| Compound | Symmetry | System | Functional | Remark | Result |
|---|---|---|---|---|---|
| beta-gallia | C2/m, no. 12 | O vacancy, site 4i at 0.16 0 0.61 | DD-RSH-CAM | further charges may be stable | charge-state transition level (2+/0) referenced to the VBM 4.14 eV; charge-state transition level (2+/0) under the CBM 1.59 eV |
| Nb2CrRu | P4/mmm, no. 123 | - | r2SCAN | - | DOS at the Fermi level 0.34 per eV per atom |
| XeTe4O4F20 | P-1, no. 2 | - | r2SCAN+rVV10 | - | minimum Te–F interatomic distance 1.83 Å; minimum Te–O interatomic distance 1.89 Å; minimum Xe–O interatomic distance 2.05 Å |
| NaGa(SeO4)2 | C2/m | (001) surface | r2SCAN+rVV10 | - | surface semi-local DFT electron affinity (EA) 3.07 eV; surface semilocal ionization energy 6.56 eV |
| CaNi3 | R-3m | - | LDA | - | average DOS within approximately ±0.2 eV of the Fermi level 0.958 states/eV per atom; average electron speed at the Fermi level 2.793 10⁵ m/s |
| Sr3PtGa3 | C2/m | - | r2SCAN | - | E_f -0.65 eV atom⁻¹ |
| melt-quenched amorphous AlBSiOxNy (Al:B:Si = 39:38:23, O:N = 53:47) | - | - | r2SCAN+rVV10 | a learned potential made the glass | vL 7.92 km s⁻¹; shear sound velocity 4.48 km s⁻¹ |
| potassium tetrachlorogallate | Pnma, no. 62 | - | HSE06 | - | computed minimum direct band gap 6.03 eV; computed energy gap including spin-orbit interaction 6.02 eV |